Hg7Se2Te5 (R3m) by N12 → unit-cell volume (hexagonal axes) 1416 Å³, number of formula units Z 3
Sc$_2$O (P$\bar{3}$m1) by DFT-HSE06 → unit-cell volume (Z = 1) 46.52 Å³
ZrSiO$_4$ (I$\bar{4}$m2) by DFT-PBE → unit-cell volume (Z = 2) 140.3 Å³, volume per atom 11.69 Å³
Ga$_2$Co$_3$ (R$\bar{3}$m) by DFT-r2SCAN → unit-cell volume (hexagonal axes) 390.3 Å³, number of atoms in the cell 30, volume per atom 13.01 Å³
PtGdInGe$_2$ (I$\bar{4}$m2) by DFT-r2SCAN → unit-cell volume 201.8 Å³, number of atoms in the cell 10
Al$_7$ScO$_{12}$ (R$\bar{3}$) by DFT-r2SCAN → unit-cell volume (hexagonal axes) 1066 Å³, number of atoms in the cell 120
Pd$_3$MgAg$_4$O$_8$ (C2/m) by DFT-r2SCAN → unit-cell volume (32 atoms) 415.4 Å³
Zr2N (I41/amd) by r2SCAN+SOC → unit-cell volume (Z = 4) 197.0 Å³, volume per atom 16.41 Å³
MoGeSi (P2$_1$/m) by DFT-PBE → unit-cell volume (12 atoms) 181.8 Å³
SnGe12Si (R3m) by DFT-r2SCAN → unit-cell volume (hexagonal axes, 42 atoms) 985.5 Å³, volume per atom 23.46 Å³
SnHfS$_2$ (R$\bar{3}$m) by DFT-r2SCAN → unit-cell volume (hexagonal axes, 12 atoms) 284.8 Å³, volume per atom 23.73 Å³
CaSiO$_3$ (Imma) by DFT (LDA) → unit-cell volume 178.2 Å³, number of formula units Z 4
ZnCa$_2$SrBa (P4/mmm) by DFT-r2SCAN → unit-cell volume (Z = 1) 225.2 Å³
RbLu2Br7 (P21/m) by DFT-PBE → unit-cell volume (20 atoms) 813.6 Å³
NbTaAu$_6$S$_8$ (P$\bar{4}$m2) by DFT-PBEsol → unit-cell volume 401.6 Å³, number of formula units Z 1
IrGe (Pnma) by SevenNet-0 (machine-learned potential) → unit-cell volume 126.9 Å³, number of atoms in the cell 8, volume per atom 15.86 Å³
Ca$_4$N$_2$ClI (R$\bar{3}$m) by DFT (LDA) → unit-cell volume (hexagonal axes) 472.8 Å³, number of formula units Z 3
TiHfAuO$_5$ (P1) by r2SCAN+U → unit-cell volume 814.7 Å³, number of formula units Z 8
CrAl$_3$Zn$_2$O$_8$ (R$\bar{3}$m) by r2SCAN+U → unit-cell volume (hexagonal axes, 42 atoms) 405.3 Å³, volume per atom 9.650 Å³
scheelite NbLaO$_4$ by DFT-PBEsol → unit-cell volume 331.6 Å³, number of formula units Z 4
Ru3As2 (P-3m1) by DFT-r2SCAN → unit-cell volume 76.42 Å³, number of formula units Z 1
Rb(O2)3F2 (C2/m) by r2SCAN+rVV10 → unit-cell volume 284.8 Å³, number of atoms in the cell 18, volume per atom 15.82 Å³
NiCo$_3$Si$_8$ (R$\bar{3}$m) by GFN1-xTB (tight binding) → unit-cell volume (hexagonal axes) 500.9 Å³, number of atoms in the cell 36
CuTi$_2$Sb$_3$ (P$\bar{4}$m2) by DFT-r2SCAN → unit-cell volume 118.5 Å³, number of atoms in the cell 6